formula & symmetry & theory & result \\
\hline
rhombohedral CGe$_2$Si$_2$ & R3m, #160 & GFN1-xTB (tight binding) & volume of the unit cell (hexagonal axes) 544.8 Å³; number of atoms in the cell 30 \\
trigonal VHf$_2$ & P$\bar{3}$m1, #164 & r2SCAN+D4 & unit cell volume 59.64 Å³; number of atoms in the cell 3 \\
tetragonal NaNH$_2$ & P4$_2$22, #93 & r²SCAN & cell volume V (16 atoms) 197.8 Å³; volume per atom 12.36 Å³ \\
tetragonal AuAgK$_4$Br$_{10}$ & P4mm, #99 & r²SCAN & cell volume V (Z = 1) 535.2 Å³ \\
orthorhombic La$_2$BN$_3$ & Pmmn, #59 & r²SCAN & conventional cell volume (12 atoms) 199.4 Å³ \\
monoclinic PN$_3$S$_2$Cl$_4$ & P2$_1$/m, #11 & r2SCAN+D4 & unit-cell volume 421.2 Å³; number of formula units Z 2 \\
trigonal Hf$_6$CN$_5$ & P$\bar{3}$m1, #164 & WC & cell volume (12 atoms) 139.2 Å³; volume per atom 11.60 Å³ \\
monoclinic Lu$_6$As$_2$PSb$_3$ & C2/m, #12 & HSE06 & unit cell volume (Z = 2) 606.0 Å³; volume per atom 25.25 Å³ \\
tetragonal Pb$_2$SnSr & P4/mmm, #123 & r²SCAN & cell volume V 122.0 Å³; number of atoms in the cell 4; volume per atom 30.49 Å³ \\
rhombohedral GeBi$_2$Se$_2$Te$_2$ & R$\bar{3}$m, #166 & LDA & volume of the unit cell (hexagonal axes, 21 atoms) 571.2 Å³ \\
monoclinic WTa$_6$ & C2/m, #12 & r²SCAN & unit cell volume 247.9 Å³; number of formula units Z 2 \\
orthorhombic Ca$_2$Ge & - & r²SCAN & cell volume 334.4 Å³; number of formula units Z 4; volume per atom 27.87 Å³ \\
orthorhombic SnSc$_2$Te$_4$ & Pnma, #62 & HSE06 & unit cell volume (28 atoms) 851.2 Å³ \\
orthorhombic AuEr$_2$ & Pnma, #62 & r²SCAN & unit cell volume 300.6 Å³; number of atoms in the cell 12 \\
WAg & Pm-3m & MACE-MPA-0 (machine-learned potential) & volume of the unit cell (Z = 1) 33.45 Å³ \\
monoclinic PtNiIr$_{16}$ & C2/m, #12 & GFN1-xTB (tight binding) & cell volume (36 atoms) 552.2 Å³; volume per atom 15.34 Å³ \\
monoclinic BeBrF & C2/c, #15 & r2SCAN+rVV10 & cell volume 490.1 Å³; number of formula units Z 8; volume per atom 20.42 Å³ \\
orthorhombic CuGe$_2$Bi$_3$ & Imm2, #44 & HSE06 & unit cell volume (12 atoms) 370.8 Å³ \\
cubic Si$_4$Sn$_3$Ge & P$\bar{4}$3m, #215 & MACE-MPA-0 (machine-learned potential) & cell volume (8 atoms) 207.7 Å³; volume per atom 25.97 Å³ \\
Hf2TaN3 & C2/m & GGA-PBEsol & unit cell volume 132.8 Å³; number of formula units Z 2 \\
monoclinic Sn$_4$CuPd$_2$Ni & C2/m, #12 & r²SCAN & cell volume 302.7 Å³; number of atoms in the cell 16; volume per atom 18.92 Å³ \\
tetragonal Ni$_2$LuSi$_2$ & I4/mmm, #139 & vdW-DF-cx & volume of the conventional unit cell 142.5 Å³; number of formula units Z 2 \\
Br & Cmce & HSE06+D3 & cell volume 286.7 Å³; number of atoms in the cell 8; volume per atom 35.84 Å³ \\
monoclinic Cu$_6$PtIrRh$_4$ & Cm, #8 & r²SCAN & conventional cell volume 310.3 Å³; number of atoms in the cell 24; volume per atom 12.93 Å³ \\